DFT results

With r²SCAN+rVV10, we obtain for La3 N1 Sb1 (space group P4/mbm) a cell volume (10 atoms) of 258.9 Å³.
Calculations on Ti2Au6Zn intermetallic (space group C2/m) with r2SCAN meta-GGA yield a cell volume of 302.0 Å³, a number of formula units Z of 2 and a volume per atom of 16.78 Å³.
Calculations on MgZn4S2Se3 (space group R3m) with SG4 yield a cell volume (hexagonal axes) of 652.5 Å³ and a number of atoms in the cell of 30.
Calculations on sodium gold sulfide (NaAu3S2) (space group C2/m) with GGA-PBE yield a cell volume (Z = 4) of 595.5 Å³.
With GGA-PBEsol, we obtain for ordered GaP0.5Sb0.5 (space group P3m1) a cell volume (16 atoms) of 386.5 Å³ and a volume per atom of 24.15 Å³.
With r2SCAN meta-GGA, we obtain for Cu2 Ge1 Hg1 S4 (space group Fmm2) a cell volume (Z = 4) of 636.9 Å³.
Calculations on Nb3Al (space group P63/mmc) with r2SCAN meta-GGA yield a cell volume (8 atoms) of 140.7 Å³.
With MACE-MPA-0 (machine-learned potential), we obtain for AgIr3 intermetallic (space group Pm-3m) a cell volume (Z = 1) of 59.48 Å³.
With r2SCAN meta-GGA, we obtain for ScZrZn2 intermetallic (space group P4/mmm) a cell volume (Z = 1) of 73.46 Å³.
With r²SCAN+rVV10, we obtain for B1 Fr1 Na2 S3 (space group Pmmn) a cell volume of 347.2 Å³ and a number of atoms in the cell of 14.
Calculations on actinium rhodium boride (AcRh2B2) (space group Fddd) with r2SCAN meta-GGA yield a cell volume of 630.0 Å³, a number of formula units Z of 8 and a volume per atom of 15.75 Å³.
With MEAM (force field), we obtain for CrFe3Co8 intermetallic (space group Cm) a cell volume (Z = 2) of 271.5 Å³ and a volume per atom of 11.31 Å³.
Calculations on TiNi5As (space group P4/mmm) with r2SCAN meta-GGA yield a cell volume of 85.61 Å³ and a number of atoms in the cell of 7.
With GGA-PBEsol, we obtain for Al3 Co1 Cu1 Hf3 Rh1 (space group P-6) a cell volume of 141.8 Å³ and a number of formula units Z of 1.
Calculations on NbWAl2Rh2 intermetallic (space group Imm2) with SevenNet-l3i5 (machine-learned potential) yield a cell volume (12 atoms) of 179.7 Å³ and a volume per atom of 14.97 Å³.
Calculations on α-molybdenum(IV) telluride with DFT-LDA yield a cell volume of 146.5 Å³ and a number of formula units Z of 2.